Computed values

Q: What does spin-polarised G₀W₀@HSE06 give for NiAs-type MnSe [P6₃/mmc, No. 194]?
A: The E(lowest unoccupied d) − E_CBM (G₀W₀/HSE06) is 0.00 eV.

Task: estimate the spin-polarised G₀W₀@HSE06 result for rutile-type FeF₂.
Answer: E(lowest unoccupied d) − E_CBM (G₀W₀/HSE06) 1.73 eV

Q: What does spin-polarised G₀W₀@HSE06 give for KNiCrF₆ [F-43m, No. 216] (start: HSE06)?
A: The E(lowest unoccupied d) − E_CBM (G₀W₀/HSE06) is 0.00 eV.

Task: estimate the spin-polarised G₀W₀@HSE06 result for rhombohedral FeF₃ (start: HSE06).
Answer: E(lowest unoccupied d) − E_CBM (G₀W₀/HSE06) 0.00 eV